Simulation summary

stibioclaudetite (SbAsO3) (space group P21/c) was studied in HSE06+D3 (remark: without LO-TO splitting), where its ω_max(Γ) equals 828 cm-1.